CuNiTeO6 (space group P42nm) was studied in r2SCAN+U, where its nearest neighbours (Te–O) equals 1.91 Å, its nearest neighbours (Ni–O) equals 1.92 Å and its nearest neighbours (Cu–O) equals 1.94 Å.

Within DFT (r2SCAN), Sn4Zr3Sc2 (space group P21/c) is found to have a nearest neighbours (Zr–Sn) of 2.86 Å and a nearest neighbours (Sc–Sn) of 2.96 Å.

GaAg3Br2F6 (space group C2/m) was studied in DFT (r2SCAN), where its nearest neighbours (Ga–F) equals 1.86 Å, its nearest neighbours (Ag–F) equals 2.42 Å and its nearest neighbours (Ag–Br) equals 2.53 Å.

Within r2SCAN+rVV10, Hg5Te4S (space group R3m) is found to have a nearest neighbours (Hg–S) of 2.55 Å and a nearest neighbours (Hg–Te) of 2.80 Å.

SrCu2GaAl2 (space group Cmcm) was studied in DFT (r2SCAN), where its nearest neighbours (Cu–Al) equals 2.47 Å, its nearest neighbours (Cu–Ga) equals 2.57 Å and its nearest neighbours (Sr–Al) equals 3.28 Å.

Within DFT (r2SCAN), AlSc2Y6 (space group P42/mnm) is found to have a nearest neighbours (Y–Al) of 3.13 Å and a nearest neighbours (Y–Sc) of 3.26 Å.

Within DFT (r2SCAN), MoRu4Ga3 (space group I4/mmm) is found to have a nearest neighbours (Ru–Ga) of 2.60 Å and a nearest neighbours (Mo–Ru) of 2.63 Å.

Within DFT (r2SCAN), RhY2SbO7 (space group Imma) is found to have a nearest neighbours (Sb–O) of 1.98 Å, a nearest neighbours (Rh–O) of 2.05 Å and a nearest neighbours (Y–O) of 2.18 Å.

BiAlCdTe (space group R3m) was studied in r2SCAN+rVV10, where its nearest neighbours (Al–Te) equals 2.65 Å, its nearest neighbours (Al–Bi) equals 2.75 Å and its nearest neighbours (Cd–Te) equals 2.83 Å.

Within r2SCAN+rVV10, FrTlCl3 (space group Fm-3m) is found to have a nearest neighbours (Tl–Cl) of 2.60 Å and a nearest neighbours (Fr–Cl) of 3.92 Å.

Within DFT (r2SCAN), PdEuKO3 (space group C2/m) is found to have a nearest neighbours (Pd–O) of 1.97 Å, a nearest neighbours (Eu–O) of 2.31 Å and a nearest neighbours (K–O) of 2.64 Å.

AuCu3-type Ga3Np was studied in DFT (r2SCAN), where its nearest neighbours (Np–Ga) equals 3.01 Å.

Within DFT (r2SCAN), perovskite NiLiH3 is found to have a nearest neighbours (Ni–H) of 1.61 Å and a nearest neighbours (Li–H) of 2.27 Å.

Within DFT (r2SCAN), Rh2Ti2La (space group I4/mmm) is found to have a nearest neighbours (Ti–Rh) of 2.52 Å and a nearest neighbours (La–Rh) of 3.34 Å.

NbTiCoO6 (space group P42nm) was studied in r2SCAN+U, where its nearest neighbours (Co–O) equals 1.91 Å, its nearest neighbours (Ti–O) equals 1.92 Å and its nearest neighbours (Nb–O) equals 1.96 Å.

Ga2Pt4CrSc (space group P4/mmm) was studied in DFT (r2SCAN), where its nearest neighbours (Cr–Pt) equals 2.72 Å, its nearest neighbours (Pt–Ga) equals 2.72 Å and its nearest neighbours (Sc–Pt) equals 2.77 Å.

LaCoNi4 (space group Cmmm) was studied in DFT (r2SCAN), where its nearest neighbours (Co–Ni) equals 2.39 Å and its nearest neighbours (La–Ni) equals 2.87 Å.

Within DFT (r2SCAN), NbMnCa2O6 (space group P21/c) is found to have a nearest neighbours (Mn–O) of 1.89 Å, a nearest neighbours (Nb–O) of 1.97 Å and a nearest neighbours (Ca–O) of 2.34 Å.

Within DFT (r2SCAN), LiCe(BH4)3Cl (space group I-43m) is found to have a nearest neighbours (B–H) of 1.20 Å, a nearest neighbours (Li–H) of 1.92 Å, a nearest neighbours (Li–Cl) of 2.17 Å and a nearest neighbours (Ce–H) of 2.38 Å.

Within DFT (r2SCAN), Fe5Mn3TaHf3 (space group P3m1) is found to have a nearest neighbours (Fe–Fe) of 2.44 Å, a nearest neighbours (Mn–Fe) of 2.46 Å, a nearest neighbours (Hf–Mn) of 2.84 Å, a nearest neighbours (Ta–Fe) of 2.88 Å and a nearest neighbours (Hf–Fe) of 2.91 Å.

Within DFT (r2SCAN), GaPt2 (space group Fm-3m) is found to have a nearest neighbours (Pt–Ga) of 2.52 Å.

Ga4Pt2RhSr (space group R-3m) was studied in DFT (r2SCAN), where its nearest neighbours (Pt–Ga) equals 2.59 Å, its nearest neighbours (Rh–Ga) equals 2.62 Å and its nearest neighbours (Sr–Ga) equals 3.20 Å.

Within r2SCAN+rVV10, SnAg2CeBr8 (space group P2/m) is found to have a nearest neighbours (Ag–Br) of 2.76 Å, a nearest neighbours (Sn–Br) of 2.78 Å and a nearest neighbours (Ce–Br) of 2.84 Å.

CdNd2Ge2 (space group P4/mbm) was studied in DFT (r2SCAN), where its nearest neighbours (Ge–Ge) equals 2.51 Å, its nearest neighbours (Cd–Ge) equals 2.99 Å and its nearest neighbours (Nd–Ge) equals 3.05 Å.

BaAgCdCl6 (space group C2) was studied in r2SCAN+rVV10, where its nearest neighbours (Ag–Cl) equals 2.46 Å, its nearest neighbours (Cd–Cl) equals 2.54 Å and its nearest neighbours (Ba–Cl) equals 3.05 Å.

Within DFT (r2SCAN), MgPd6Al (space group P4/mmm) is found to have a nearest neighbours (Pd–Pd) of 2.71 Å, a nearest neighbours (Pd–Al) of 2.72 Å and a nearest neighbours (Mg–Pd) of 2.78 Å.

ZrNpSr2O6 (space group C2/m) was studied in r2SCAN+U, where its nearest neighbours (Zr–O) equals 2.10 Å, its nearest neighbours (Np–O) equals 2.23 Å and its nearest neighbours (Sr–O) equals 2.50 Å.

Within DFT (r2SCAN), GaPdSc (space group Pnma) is found to have a nearest neighbours (Pd–Ga) of 2.53 Å and a nearest neighbours (Sc–Pd) of 2.82 Å.

Within r2SCAN+rVV10, Pm2NdTl3S6 (space group C2/m) is found to have a nearest neighbours (Pm–S) of 2.83 Å, a nearest neighbours (Nd–S) of 2.84 Å and a nearest neighbours (Tl–S) of 3.22 Å.

Ag4IBr3 (space group I-42m) was studied in r2SCAN+rVV10, where its nearest neighbours (Ag–Br) equals 2.68 Å and its nearest neighbours (Ag–I) equals 2.80 Å.

LiNbO3-type NiPbO3 was studied in r2SCAN+U, where its nearest neighbours (Ni–O) equals 2.05 Å and its nearest neighbours (Pb–O) equals 2.14 Å.

La2Y3S4 (space group C2/m) was studied in DFT (r2SCAN), where its nearest neighbours (Y–S) equals 2.73 Å and its nearest neighbours (La–S) equals 2.89 Å.